First-principles data

Q: What does r2SCAN+rVV10 give for the (331) surface of Cs2KEuF6 in Fm-3m (remark: may be polar)?
A: The surface energy is 0.43 J m-2.